Q: What does DFT-r2SCAN give for rhombohedral ordered Ga<sub>0.2</sub>Al<sub>0.8</sub> (R-3m)?
A: The unscreened plasma energy of free electrons is 11.54 eV, the least unscreened plasma energy over polarisations is 11.42 eV, the lowest plasmon is 15.31 eV, the plasmonic quality −ε1/ε2 at 633 nm is 2.0, the sunlight absorbed by an opaque piece is 9 % and the daylight through a 10 nm film is 7 %.

Q: What does DFT-r2SCAN give for rhombohedral Co<sub>3</sub>AuSi<sub>6</sub> (R-3m)?
A: The unscreened plasma energy of free electrons is 5.30 eV, the least unscreened plasma energy over polarisations is 2.55 eV, the lowest plasmon is 19.55 eV, the sunlight absorbed by an opaque piece is 46 %, the daylight through a 10 nm film is 38 % and the width of hyperbolic range is 0.03 eV.

Task: estimate the DFT-r2SCAN result for Nb5Ru6Cu (Immm).
Answer: unscreened plasma energy of free electrons 2.74 eV, least unscreened plasma energy over polarisations 2.47 eV, lowest plasmon 10.68 eV, sunlight absorbed by an opaque piece 39 %, daylight through a 10 nm film 11 % and width of hyperbolic range 0.00 eV

Q: What does DFT-r2SCAN give for hexagonal Ho<sub>5</sub>Si<sub>3</sub>C (P6<sub>3</sub>/mcm)?
A: The unscreened plasma energy of free electrons is 2.03 eV, the least unscreened plasma energy over polarisations is 1.24 eV, the lowest plasmon is 15.14 eV, the sunlight absorbed by an opaque piece is 52 %, the daylight through a 10 nm film is 28 % and the width of hyperbolic range is 0.00 eV.

Q: What does DFT-r2SCAN give for LaIrZn11 (C2/m)?
A: The unscreened plasma energy of free electrons is 4.14 eV, the least unscreened plasma energy over polarisations is 3.29 eV, the lowest plasmon is 12.74 eV, the plasmonic quality −ε1/ε2 at 633 nm is 0.30, the sunlight absorbed by an opaque piece is 34 % and the daylight through a 10 nm film is 20 %.

Task: estimate the DFT-r2SCAN result for hexagonal LaPt<sub>6</sub>Ga<sub>4</sub> (P-6m2).
Answer: unscreened plasma energy of free electrons 3.91 eV, least unscreened plasma energy over polarisations 3.78 eV, lowest plasmon 12.47 eV, plasmonic quality −ε1/ε2 at 633 nm 0.04, sunlight absorbed by an opaque piece 43 % and daylight through a 10 nm film 24 %

Task: estimate the DFT-r2SCAN result for orthorhombic Mg<sub>6</sub>GaGe<sub>2</sub> (Immm).
Answer: unscreened plasma energy of free electrons 3.30 eV, least unscreened plasma energy over polarisations 3.10 eV, lowest plasmon 1.33 eV, width of clear window above plasmon 0.00 eV, sunlight absorbed by an opaque piece 56 % and daylight through a 10 nm film 33 %

Task: estimate the DFT-r2SCAN result for tetragonal Sr<sub>2</sub>Y<sub>2</sub>Sn<sub>2</sub>S (I4/mmm).
Answer: unscreened plasma energy of free electrons 1.82 eV, least unscreened plasma energy over polarisations 1.29 eV, lowest plasmon 12.43 eV, sunlight absorbed by an opaque piece 58 %, daylight through a 10 nm film 36 % and width of hyperbolic range 0.00 eV

Task: estimate the DFT-r2SCAN result for cubic LaYRhIr (F-43m).
Answer: unscreened plasma energy of free electrons 3.70 eV, lowest plasmon 11.40 eV, plasmonic quality −ε1/ε2 at 633 nm 0.10, sunlight absorbed by an opaque piece 42 %, daylight through a 10 nm film 30 % and mean interband ε2 from 800 to 2500 nm 42

Task: estimate the DFT-r2SCAN result for tetragonal Sc<sub>2</sub>ZrIn<sub>3</sub> (P4/mmm).
Answer: unscreened plasma energy of free electrons 3.84 eV, least unscreened plasma energy over polarisations 2.98 eV, lowest plasmon 13.55 eV, sunlight absorbed by an opaque piece 48 %, daylight through a 10 nm film 26 % and width of hyperbolic range 0.00 eV

Q: What does DFT-r2SCAN give for rhombohedral Sc<sub>2</sub>RuAl<sub>3</sub> (R-3m)?
A: The unscreened plasma energy of free electrons is 4.12 eV, the least unscreened plasma energy over polarisations is 4.06 eV, the lowest plasmon is 16.54 eV, the plasmonic quality −ε1/ε2 at 633 nm is 0.22, the sunlight absorbed by an opaque piece is 40 % and the daylight through a 10 nm film is 31 %.

Task: estimate the DFT-r2SCAN result for tetragonal YRh<sub>4</sub>Ge<sub>6</sub> (I-42m).
Answer: unscreened plasma energy of free electrons 2.96 eV, least unscreened plasma energy over polarisations 1.36 eV, lowest plasmon 18.14 eV, sunlight absorbed by an opaque piece 52 %, daylight through a 10 nm film 19 % and width of hyperbolic range 0.00 eV

Task: estimate the DFT-r2SCAN result for orthorhombic HfTi<sub>5</sub>Ru<sub>6</sub> (Immm).
Answer: unscreened plasma energy of free electrons 3.96 eV, least unscreened plasma energy over polarisations 3.79 eV, lowest plasmon 10.63 eV, sunlight absorbed by an opaque piece 44 %, daylight through a 10 nm film 11 % and width of hyperbolic range 0.00 eV

Task: estimate the DFT-r2SCAN result for tetragonal Cu<sub>5</sub>Zn<sub>4</sub>Ga (P4/mmm).
Answer: unscreened plasma energy of free electrons 8.63 eV, least unscreened plasma energy over polarisations 8.09 eV, lowest plasmon 13.70 eV, plasmonic quality −ε1/ε2 at 633 nm 0.94, sunlight absorbed by an opaque piece 22 % and daylight through a 10 nm film 33 %

Q: What does DFT-r2SCAN give for orthorhombic YGaAl (Pnma)?
A: The unscreened plasma energy of free electrons is 3.42 eV, the least unscreened plasma energy over polarisations is 2.98 eV, the lowest plasmon is 14.30 eV, the sunlight absorbed by an opaque piece is 44 %, the daylight through a 10 nm film is 21 % and the width of hyperbolic range is 0.00 eV.

Q: What does DFT-r2SCAN give for hexagonal CuGa (P6/mmm)?
A: The unscreened plasma energy of free electrons is 6.78 eV, the least unscreened plasma energy over polarisations is 6.39 eV, the lowest plasmon is 13.67 eV, the plasmonic quality −ε1/ε2 at 633 nm is 0.48, the sunlight absorbed by an opaque piece is 26 % and the daylight through a 10 nm film is 17 %.

Q: What does DFT-r2SCAN give for monoclinic RhPt<sub>5</sub>B<sub>3</sub> (C2/m)?
A: The unscreened plasma energy of free electrons is 4.60 eV, the least unscreened plasma energy over polarisations is 3.16 eV, the lowest plasmon is 21.35 eV, the sunlight absorbed by an opaque piece is 46 %, the daylight through a 10 nm film is 32 % and the width of hyperbolic range is 0.00 eV.

Task: estimate the DFT-r2SCAN result for tetragonal YPt<sub>5</sub>Ge (P4/mmm).
Answer: unscreened plasma energy of free electrons 4.39 eV, least unscreened plasma energy over polarisations 3.55 eV, lowest plasmon 13.04 eV, sunlight absorbed by an opaque piece 44 %, daylight through a 10 nm film 13 % and width of hyperbolic range 0.00 eV

Task: estimate the DFT-r2SCAN result for cubic SrCaPdAu (F-43m).
Answer: unscreened plasma energy of free electrons 5.24 eV, lowest plasmon 7.40 eV, plasmonic quality −ε1/ε2 at 633 nm 0.46, sunlight absorbed by an opaque piece 40 %, daylight through a 10 nm film 34 % and mean interband ε2 from 800 to 2500 nm 7.7

Q: What does DFT-r2SCAN give for rhombohedral CaPdZnGa (R3m)?
A: The unscreened plasma energy of free electrons is 5.69 eV, the least unscreened plasma energy over polarisations is 3.16 eV, the lowest plasmon is 12.16 eV, the plasmonic quality −ε1/ε2 at 633 nm is 1.3, the sunlight absorbed by an opaque piece is 32 % and the daylight through a 10 nm film is 51 %.

Q: What does DFT-r2SCAN give for tetragonal Ca<sub>2</sub>AuZn<sub>4</sub>Ga<sub>3</sub> (P-4m2)?
A: The unscreened plasma energy of free electrons is 5.82 eV, the least unscreened plasma energy over polarisations is 5.19 eV, the lowest plasmon is 12.70 eV, the plasmonic quality −ε1/ε2 at 633 nm is 0.37, the sunlight absorbed by an opaque piece is 31 % and the daylight through a 10 nm film is 28 %.

Task: estimate the r²SCAN+rVV10 result for monoclinic Sc<sub>3</sub>Te<sub>2</sub>Se<sub>2</sub> (C2/m).
Answer: unscreened plasma energy of free electrons 2.90 eV, least unscreened plasma energy over polarisations 2.62 eV, lowest plasmon 1.11 eV, width of clear window above plasmon 0.00 eV, sunlight absorbed by an opaque piece 69 % and daylight through a 10 nm film 53 %

Q: What does DFT-r2SCAN give for hexagonal ZrIr<sub>3</sub>B<sub>4</sub> (P6<sub>3</sub>/m)?
A: The unscreened plasma energy of free electrons is 3.02 eV, the least unscreened plasma energy over polarisations is 2.33 eV, the sunlight absorbed by an opaque piece is 51 %, the daylight through a 10 nm film is 21 %, the width of hyperbolic range is 0.01 eV and the mean interband ε2 from 800 to 2500 nm is 20.

Task: estimate the DFT-r2SCAN result for TiTaPd (P4/nmm).
Answer: unscreened plasma energy of free electrons 4.32 eV, least unscreened plasma energy over polarisations 3.82 eV, lowest plasmon 14.89 eV, sunlight absorbed by an opaque piece 40 %, daylight through a 10 nm film 14 % and width of hyperbolic range 0.00 eV

Q: What does DFT-r2SCAN give for tetragonal BaMg<sub>2</sub>Ga<sub>2</sub> (I4/mmm)?
A: The unscreened plasma energy of free electrons is 4.67 eV, the least unscreened plasma energy over polarisations is 4.16 eV, the lowest plasmon is 10.82 eV, the plasmonic quality −ε1/ε2 at 633 nm is 0.28, the sunlight absorbed by an opaque piece is 43 % and the daylight through a 10 nm film is 29 %.

Task: estimate the DFT-r2SCAN result for tetragonal Ba<sub>2</sub>Mg<sub>3</sub>In<sub>4</sub>Ga (P-4m2).
Answer: unscreened plasma energy of free electrons 4.24 eV, least unscreened plasma energy over polarisations 2.49 eV, lowest plasmon 10.49 eV, plasmonic quality −ε1/ε2 at 633 nm 0.13, sunlight absorbed by an opaque piece 40 % and daylight through a 10 nm film 23 %

Task: estimate the DFT-r2SCAN result for tetragonal Ti<sub>6</sub>CON (P4<sub>2</sub>nm).
Answer: unscreened plasma energy of free electrons 3.17 eV, least unscreened plasma energy over polarisations 2.49 eV, lowest plasmon 14.95 eV, sunlight absorbed by an opaque piece 47 %, daylight through a 10 nm film 24 % and width of hyperbolic range 0.00 eV

Q: What does DFT-r2SCAN give for Y3Pt2Ga4 (C2/m)?
A: The unscreened plasma energy of free electrons is 3.03 eV, the least unscreened plasma energy over polarisations is 2.26 eV, the lowest plasmon is 14.04 eV, the plasmonic quality −ε1/ε2 at 633 nm is 0.20, the sunlight absorbed by an opaque piece is 42 % and the daylight through a 10 nm film is 28 %.

Task: estimate the DFT-r2SCAN result for orthorhombic ordered Sr<sub>0.5</sub>Ca<sub>0.5</sub>Al (Cmcm).
Answer: unscreened plasma energy of free electrons 2.37 eV, least unscreened plasma energy over polarisations 1.90 eV, lowest plasmon 10.29 eV, plasmonic quality −ε1/ε2 at 633 nm 0.53, sunlight absorbed by an opaque piece 45 % and daylight through a 10 nm film 38 %

Task: estimate the r²SCAN+rVV10 result for rhombohedral Ba<sub>3</sub>La<sub>3</sub>ScTe<sub>8</sub> (R-3m).
Answer: unscreened plasma energy of free electrons 2.46 eV, lowest plasmon 1.02 eV, width of clear window above plasmon 0.40 eV, sunlight absorbed by an opaque piece 75 %, daylight through a 10 nm film 81 % and width of hyperbolic range 0.00 eV

Task: estimate the DFT-r2SCAN result for orthorhombic NbV<sub>2</sub>Si<sub>6</sub> (C222).
Answer: unscreened plasma energy of free electrons 2.95 eV, least unscreened plasma energy over polarisations 2.57 eV, lowest plasmon 20.78 eV, sunlight absorbed by an opaque piece 51 %, daylight through a 10 nm film 19 % and width of hyperbolic range 0.00 eV

Task: estimate the DFT-r2SCAN result for trigonal PdAuIn<sub>2</sub> (P-3m1).
Answer: unscreened plasma energy of free electrons 7.57 eV, least unscreened plasma energy over polarisations 5.72 eV, lowest plasmon 9.00 eV, plasmonic quality −ε1/ε2 at 633 nm 1.4, sunlight absorbed by an opaque piece 25 % and daylight through a 10 nm film 38 %